DFT results

Within r2SCAN+rVV10, CuIn5Se8 [P-42m] (T = 600 K) is found to have a cutoff frequency for 50% of the phonon heat transport in 100 nm grains of 34 cm-1 and a cutoff frequency for 90% of the phonon heat transport in 100 nm grains of 67 cm-1.